formula; method; remark; κAF(300 K) [W/m·K]; thermal diffusivity a (T = 300 K) [mm²/s]
amorphous Zn0.63Sn0.26In0.11O1.315; r²SCAN+rVV10; "a learned potential made the glass; this method failed its lab check; its conductivities tend to be low"; 0.795; 0.301
amorphous Zr35Hf25La25Ti15 oxide; r²SCAN+rVV10; "a learned potential made the glass; this method failed its lab check; its conductivities tend to be low"; 0.833; 0.349
amorphous Hf87Zr13 oxide; r²SCAN+rVV10; "a learned potential made the glass; this method failed its lab check; its conductivities tend to be low"; 0.867; 0.341
amorphous Sn0.67In0.24Zn0.09O1.79; r²SCAN+rVV10; "a learned potential made the glass; this method failed its lab check; its conductivities tend to be low"; 0.796; 0.320
amorphous Ge25Sb20Si7Te48; r²SCAN+rVV10; "a learned potential made the glass; this method failed its lab check; its conductivities tend to be low"; 0.142; 0.116
amorphous Ge36S22Se42; r²SCAN+rVV10; "a learned potential made the glass; this method failed its lab check; its conductivities tend to be low"; 0.164; 0.125
amorphous Si0.71Ca0.29O1.71; r²SCAN+rVV10; "a learned potential made the glass; this method failed its lab check; its conductivities tend to be low"; 0.800; 0.423
amorphous Zr0.46Hf0.24Ti0.16Lu0.14O1.93; r²SCAN+rVV10; "a learned potential made the glass; this method failed its lab check; its conductivities tend to be low"; 0.901; 0.358
amorphous Te0.7Sb0.3; r²SCAN+rVV10; "a learned potential made the glass; this method failed its lab check; its conductivities tend to be low"; 0.161; 0.141
amorphous Si0.51La0.36Al0.13O1.755; r²SCAN+rVV10; "a learned potential made the glass; this method failed its lab check; its conductivities tend to be low"; 0.660; 0.333
amorphous Sb42As19Se39; r²SCAN+rVV10; "a learned potential made the glass; this method failed its lab check; its conductivities tend to be low"; 0.169; 0.126
amorphous Hf0.7Al0.3O1.85; r²SCAN+rVV10; "a learned potential made the glass; this method failed its lab check; its conductivities tend to be low"; 0.857; 0.336
amorphous Zn0.56Sn0.44O1.44; r²SCAN+rVV10; "a learned potential made the glass; this method failed its lab check; its conductivities tend to be low"; 0.792; 0.304
amorphous N38H30B17Si15 at 2.367 g/cm³; r²SCAN+rVV10; "a learned potential made the glass; this method failed its lab check; its conductivities tend to be low"; 1.01; 0.478
amorphous Si0.5La0.31Zr0.19OxNy (N/(N+O) = 0.39); r²SCAN+rVV10; "a learned potential made the glass; this method failed its lab check; its conductivities tend to be low"; 0.687; 0.335
amorphous C0.84H0.16 (mass density 2.665 g cm⁻³); r²SCAN+rVV10; "a learned potential made the glass; the glass is under strong stress; this method failed its lab check; its conductivities tend to be low"; 1.82; 0.929